1. tetragonal CaMnC [P4/mmm]: r²SCAN volume 17.6 Å³/atom
2. Sc2Mn5 [C2]: r²SCAN magnetic moment 0.00 μB/atom
3. WSeS [P-3m1], interstitial H, in the growth that favours it most: r2SCAN+rVV10 with HSE06 band edges formation energy with Fermi level at valence band top (charge +1) 1.34 eV, formation energy with Fermi level at valence band top (charge -1) 3.50 eV
4. monoclinic TlPb₂OsO₆ [P2₁/c]: HSE06 theoretical gap of one spin 0.94 eV